compound & space group & case & functional & result \\
\hline
InSiSe$_3$(0001) slab & No. 162 & terminated by 3 Se, with Si beneath, from the bulk band edges & HSE06 & surface ionisation energy 6.33 eV \\
KTlInTiCl$_6$ & No. 146 & biaxially strained by +2% in the (11$\bar{2}$0) plane, cell otherwise fixed & HSE06 & maximum site-projected spin moment 0.880 Bohr magnetons; total energy per atom referenced to zero strain 1.428 meV atom⁻¹; mean biaxial stress (tension positive) 0.562 GPa \\
Hf$_2$CN & No. 160 & - & LDA & mean density of states in a window of roughly ±0.4 eV centred on E$_F$ 0.341 states/eV per atom \\
SrSc2F8 & C2/m & - & r²SCAN shifted to the HSE06 gap & refractive index extrapolated to infinite wavelength 1.58; electronic dielectric constant 2.48; optical constant n at 589 nm 1.59; birefringence Δn at long wavelengths 0.031; refractive-index anisotropy at 589 nm 0.032; Abbe no. 84 \\
Na$_2$YBiS$_4$ & No. 10 & - & r²SCAN & m$_e$*[010] 0.23 m0; effective mass m$_n$* for electrons 2° away from the a axis 0.47 m0; electron effective mass at 2° from c* 3.3 m0 \\
PdSnF$_6$ & No. 163 & - & r²SCAN shifted to the HSE06 gap & energy at which direct absorption first reaches 1 per micrometre 4.26 eV; computed offset of the absorption onset above the band gap 0.08 eV; energy at which direct absorption first reaches 10 per micrometre 4.35 eV; absorption coefficient at 589 nm from direct transitions 0.00 per μm; ideal solar cell efficiency for a 0.5 μm thick absorber with direct absorption only 0.0 % \\
Ni$_6$CuAl$_5$ & No. 71 & - & r²SCAN & elastic modulus c$_{44}$ 138 GPa; elastic modulus c$_{55}$ 24.1 GPa; elastic modulus c$_{66}$ 138 GPa \\
Pd$_9$Ag$_2$Au & No. 123 & - & r²SCAN & Pd-site μ$_{spin}$ magnitude (incl. SOC) 0.20 Bohr magnetons; net spin moment μ$_S$ from a spin-orbit calculation 1.76 μB per formula unit \\
Sc$_3$(SeO$_3$)$_4$F & No. 173 & - & r²SCAN & F 2p orbital occupancy per atom 5.6; DOS-weighted average of E − E$_{VBM}$ over occupied F 2p states -3.58 eV \\
BaAgAuTe2 & Cmme & - & r²SCAN+rVV10 & m$_e$*[010] 0.15 m0; conduction-band effective mass along c 0.55 m0; electron effective mass along a 0.58 m0 \\
ordered Y$_3$PtTe$_{1.5}$S$_{0.5}$ & No. 12 & - & r²SCAN+rVV10 & elastic modulus c$_{46}$ 12.6 GPa \\
YGaAl2N4 & Pm & neutral N vacancy (next to 1 Al, 2 Ga and 1 Y), 32-atom cell & rMGGAC & net spin magnetisation per cell 1 Bohr magnetons; maximum site-projected spin moment 0.151 Bohr magnetons \\
Ni$_4$AuIn & No. 216 & - & r²SCAN+SOC & orbital magnetic moment of nickel with spins along the a axis 0.038 Bohr magnetons \\
AuMg$_2$Pd$_4$Te & R-3m & - & r²SCAN & nearest-neighbour Mg–Pd distance 2.66 Å; nearest-neighbour Pd–Te distance 2.75 Å; nearest-neighbour Pd–Au distance 2.80 Å \\
MgAgGa & No. 189 & - & r²SCAN & optical absorption per unit volume of a small spherical particle in water between 400 and 700 nm 8.3 μm²/μm³; optical absorption per unit volume of a small spherical particle in water between 700 and 1350 nm 3.8 μm²/μm³ \\
Fe2SbTe & P-6m2 & double counting: fixed, bands: r2scan, kelvin: 600 & r²SCAN+DMFT at 600 K with a fixed double counting & magnetic-ion PDOS normalized to the total DOS at the poorer DMFT gap edge (0 when the gap is absent or determined by a wide band) 0.00 %; DMFT lasting moment m averaged over the Fe sites 1.29 Bohr magnetons \\
AgCuF$_4$ & No. 14 & - & PBEsol+U & electronic dielectric constant 3.59; ε$_{ion}$ 3.36; refractive index 1.90; birefringence 0.268; normal-incidence reflectivity from ε$_∞$ 0.096; clamped-ion polarisability 8.87 Å³ per formula unit \\
HfTi2 & P-62m & - & r²SCAN & enthalpy of formation 0.04 eV/atom \\
Y3Rh4In7 & C2/m & - & r²SCAN & enthalpy of formation -0.63 eV/atom \\
La$_2$PdPt$_3$Sn$_2$ & No. 156 & - & r²SCAN & La 5d orbital occupancy per atom 2.1; barycentre of the filled part of the La 5d band referenced to the Fermi energy -2.84 eV; La 4f orbital occupancy per atom 0.2; barycentre of the filled part of the La 4f band referenced to the Fermi energy -2.28 eV; Pd 4d orbital occupancy per atom 9.3; barycentre of the filled part of the Pd 4d band referenced to the Fermi energy -3.13 eV \\
BiSO(1 0 0) slab & No. 139 & 7.8 Å thick film & PBEsol & surface formation energy 0.54 J m-2 \\
CdSn4Se5 & I4/mmm & - & r²SCAN & enthalpy of formation -0.45 eV/atom \\
Hf$_4$C$_2$BiS & No. 187 & - & r²SCAN & product of resistivity and electron mean free path along the least favourable axis 50.6 ×10⁻¹⁶ Ω m² \\
InGeTe$_3$ & No. 162 & - & r²SCAN+D3(BJ) & cell volume per atom 31.9 Å³/atom \\